Calculated properties

[r²SCAN+rVV10] AuScTe2 (Amm2): E_hull = 82 meV atom⁻¹, cohesion energy = 4.10 eV per atom, D(E_F) = 0.18 per eV per atom, bare Sommerfeld coefficient = 1.72 mJ/(mol K²), calculated density = 8.24 g/cm³, formation enthalpy with spin-orbit coupling = -0.830 eV per atom